Task: estimate the r²SCAN+U result for VGaInF6 (space group P312).
Answer: electric field gradient V_zz at In -2.67 ×10²¹ V/m², In quadrupolar asymmetry parameter η_Q 0.00, absolute value of eQV_zz/h at the indium nucleus 49.8 MHz, maximum indium nuclear quadrupole resonance (NQR) frequency 8.30 MHz, electric field gradient V_zz at Ga 1.29 ×10²¹ V/m² and Ga quadrupolar asymmetry parameter η_Q 0.00

Task: estimate the DFT-PBEsol result for Hg6MgSe5Te2 (space group R3m).
Answer: lowest optical-branch frequency at the BZ center (negative for an imaginary mode) 13.52 cm⁻¹

Task: estimate the DFT-r2SCAN result for Zr2S3 (space group P2_1/m).
Answer: worst-axis resistivity scaling figure of merit ρ_0 × λ 199 ×10⁻¹⁶ Ω m²

Task: estimate the DFT-PBEsol result for the (010) surface of Ga2AuPt (space group Pmc2_1) (thickness t = 12.7 Å).
Answer: surface energy per unit area 1.39 J m-2

Task: estimate the r²SCAN+SOC result for electrons as charge carriers in BiBaSe2F (space group P4/nmm) (remark: The undoped crystal's own electrons and holes change the coefficient by 10 μV/K or more up to 10¹⁹ per cm³ at 600 K and up to 10¹⁹ at 900 K, and the second set's often at heavier doping and lower temperature too. Those values hang on the gap, and on giving electrons and holes the same relaxation time. r2SCAN usually makes a gap too narrow. HSE06 gives these bands a gap of 0.54 eV).
Answer: peak τ-scaled power factor σS²/τ at 900 K under the constraint abs(S) ≥ 100 μV K⁻¹ 38 ×10¹⁰ W/(m K² s)

Task: estimate the DFT-r2SCAN result for BiCoTi (space group F-43m) (remark: signs depend on the cell's orientation).
Answer: electronic contribution to the Pockels coefficient r41 0.16 pm/V

Task: estimate the DFT (LDA) result for HgIn2PbCl4 (space group C2/m).
Answer: average volume per atom 26.4 Å^3/atom

Task: estimate the DFT-HSE06 result for IrTiSr3O7 (space group I4mm).
Answer: computed E_g (one spin channel) 1.35 eV